Computed values

When Pd(111) on a PbF2(111) substrate is calculated with r2SCAN+rVV10 with HSE06 band edges, the electron barrier is 2.94 eV.

We ran r2SCAN with HSE06 band edges on Ga2AsSb(001) with a NbAl3 overlayer (remark: this method failed its lab check) and found that its electron barrier is 0.06 eV and its hole barrier is 0.36 eV.

We ran r2SCAN+rVV10 with HSE06 band edges on a film of P4/mmm PdHg(101) on P63/mmc AgAlO2(11-20) (remark: this method failed a lab check: a barrier's change between two metals on one substrate) and found that its electron barrier is 1.33 eV and its hole barrier is 1.55 eV.

We ran r2SCAN+rVV10 with HSE06 band edges on P4/mmm Sr2Nb5O9(001) on Pn-3m SiC2N4(100) (remark: this method failed a lab check: a barrier's change between two metals on one substrate) and found that its electron barrier is 1.59 eV and its hole barrier is 3.97 eV.

When 6H-SiC(0001) with a TaIr overlayer is calculated with r2SCAN with HSE06 band edges (remark: this method failed its lab check), the electron barrier is 0.84 eV and the hole barrier is 2.07 eV.

We ran r2SCAN+rVV10 with HSE06 band edges on Pbam Y4C5(110) on Fd-3m Si(111) (remark: this method failed a lab check: a barrier's change between two metals on one substrate) and found that its electron barrier is 0.631 eV and its hole barrier is 0.484 eV.

We ran r2SCAN with hybrid band edges on the ML MoS2–a-Ti0.7Sc0.3O1.59N0.18 interface (remark: a learned potential made the glass; this method failed its lab check) and found that its electron barrier is 0.881 eV and its hole barrier is 1.134 eV.

We ran r2SCAN+rVV10 with HSE06 band edges on La(111) on a layered boron nitride-structured BN(0001) substrate and found that its electron barrier is 1.53 eV.

We ran r2SCAN with hybrid band edges on the InGaAs2–a-Ba0.6Al0.4O1.2 interface (remark: a learned potential made the glass; this method failed its lab check) and found that its electron barrier is 2.666 eV and its hole barrier is 2.172 eV.

We ran r2SCAN with HSE06 band edges on Ga on 3C-SiC(110) (remark: this method failed its lab check) and found that its electron barrier is 0.73 eV and its hole barrier is 1.49 eV.

When a film of Fm-3m Ca(100) on I41/a BaWO4(001) is calculated with r2SCAN+rVV10 with HSE06 band edges (remark: this method failed a lab check: a barrier's change between two metals on one substrate), the electron barrier is 0.652 eV and the hole barrier is 5.56 eV.

When YAs on β-Ga2O3(001) is calculated with r2SCAN with HSE06 band edges (remark: this method failed its lab check), the electron barrier is 0.59 eV and the hole barrier is 3.59 eV.

When Fm-3m LaMg3(111) on R-3c AlF3(0001) is calculated with r2SCAN+rVV10 with HSE06 band edges (remark: this method failed a lab check: a barrier's change between two metals on one substrate), the electron barrier is 2.36 eV and the hole barrier is 8.38 eV.

We ran r2SCAN+rVV10 with HSE06 band edges on Co(10-10)/ML arsenene (remark: the sheet didn't stay whole; this method failed a lab check: a barrier's change between two contacts, against spectra) and found that its electron barrier is 0.788 eV and its hole barrier is 1.32 eV.

We ran r2SCAN+rVV10 with HSE06 band edges on Fm-3m TiN(100) on I-42d ZnGeP2(110) (remark: this method failed a lab check: a barrier's change between two metals on one substrate) and found that its electron barrier is 1.44 eV and its hole barrier is 0.42 eV.

When Si(110) with a ZrRh3 overlayer is calculated with r2SCAN with HSE06 band edges (remark: this method failed its lab check), the electron barrier is 0.58 eV and the hole barrier is 0.54 eV.